crystal; symmetry; system; functional; result
monoclinic intermetallic IrAgCu3; Cm, monoclinic; (001) plane strained biaxially by +1.2%; DFT-r2SCAN; "distance from Ag to its farthest first-shell neighbor 2.740 Å; strain perpendicular to the (001) plane -0.930 %"
orthorhombic intermetallic Au3Ag4; Immm, orthorhombic; -; DFT-r2SCAN; distance from Ag to its farthest first-shell neighbor 2.915 Å